DFT results

We ran DFT-r2SCAN on a (100)-oriented surface of PdF2 [Pa-3] (outermost layer F, subsurface Pd, from the bulk band edges) and found that its valence band maximum below the vacuum level is 6.50 eV.

We ran HISS on the (010) surface of Y2LuScO6 [P21/c] (8.2 Å film) and found that its valence band maximum below the vacuum level is 7.10 eV.

When the (01-12) surface of Ba3(AsO4)2 [R-3m] (ending in O over Ba, from the bulk band edges) is calculated with DFT-r2SCAN, the valence band maximum below the vacuum level is 6.15 eV.

When a (100)-oriented surface of Rb2SiH5F [I4mm] (slab thickness = 11.4 Å) is calculated with DFT-r2SCAN, the valence band maximum below the vacuum level is 4.54 eV.

When the (110) surface of Cu6Fe2SnS8 [P-4m2] (ending in half a plane of Cu over 2 S, from the bulk band edges) is calculated with DFT-r2SCAN, the valence band maximum below the vacuum level is 5.39 eV.

We ran r2SCAN+U on the (1-10) surface of SrVF6 [P-1] (ending in F over F and F, from the bulk band edges) and found that its valence band maximum below the vacuum level is 7.48 eV.

When a (010)-oriented surface of beta-SiB3 (outermost layer half a layer of Si, subsurface Si, from the bulk band edges) is calculated with DFT-r2SCAN, the valence band maximum below the vacuum level is 5.64 eV.

When a (10-11)-oriented surface of GaSiO3 [P-31m] is calculated with DFT-r2SCAN, the valence band maximum below the vacuum level is 7.20 eV.

When a (11-20)-oriented surface of MgS2 [R-3m] (slab thickness = 9.8 Å) is calculated with WC, the valence band maximum below the vacuum level is 4.96 eV.

When a (10-10)-oriented surface of 14H-SiC (outermost layer Si2C2 (out of Si5C5), subsurface Si4C4 (out of Si5C5) and Si4C4, from the bulk band edges) is calculated with DFT-r2SCAN, the valence band maximum below the vacuum level is 5.92 eV. In the lab, SiC (cubic, F-43m) shows a surface ionisation energy of 7 eV (photoemission threshold).

We ran DFT-HSE06 on the (10-17) surface of CaLaPS [R3m] (ending in half a plane of Ca over S, from the bulk band edges) and found that its valence band maximum below the vacuum level is 4.05 eV.

When a (100)-oriented surface of ZnHgCdS3 [P21] (slab thickness = 18.1 Å) is calculated with HISS, the valence band maximum below the vacuum level is 6.78 eV.

When a (110)-oriented surface of ordered AgIn0.5Ga0.5Se2 [I-4] (outermost layer Se, subsurface AgIn, from the bulk band edges) is calculated with DFT-HSE06, the valence band maximum below the vacuum level is 5.99 eV.

We ran DFT-HSE06 on the (010) surface of CsUO2(SeO3)Cl [P21/c] (ending in Cl over O, O, USe, 2 O and O, from the bulk band edges) and found that its valence band maximum below the vacuum level is 9.61 eV.

We ran r2SCAN+rVV10 on a (10-17)-oriented surface of SiAsSe3 [R-3] (outermost layer Se, subsurface Se (out of SiSe), Si (out of SiSe), Se, As and Se, from the bulk band edges) and found that its valence band maximum below the vacuum level is 5.45 eV.

We ran DFT-r2SCAN on the (01-12) surface of rhombohedral K2Sn2O3 [R-3m] (ending in K2O over Sn2O2, from the bulk band edges) and found that its valence band maximum below the vacuum level is 2.00 eV.